Computed values

Within GAM, NaTl2TaSe4 in I-42m is found to have a volume of the unit cell of 532.4 Å³ and a number of atoms in the cell of 16.